DFT results

DFT (r2SCAN) predicts that Y2ZrPd9 [P4/mmm] has a colour parameter L* of 81, an a* of -1, a b* (CIELAB color) of -1 and a C* value in CIELAB color space of 2.